DFT results

r2SCAN gives CaMgIn (P4/nmm) a real dielectric function ε1(633 nm) of -15 and an optical dielectric constant (imaginary part, 633 nm) of 23.
r2SCAN predicts that V2Mn3Ga3 (Immm) has a real dielectric function ε1(633 nm) of 10 and an optical dielectric constant (imaginary part, 633 nm) of 25.
r2SCAN predicts that Ca2Ta2O6F (Fd-3m) has a real dielectric function ε1(633 nm) of 4.0 and an optical dielectric constant (imaginary part, 633 nm) of 0.23.
r2SCAN gives Y2NiGa10 (I4/mmm) a real dielectric function ε1(633 nm) of 2.7 and an optical dielectric constant (imaginary part, 633 nm) of 37.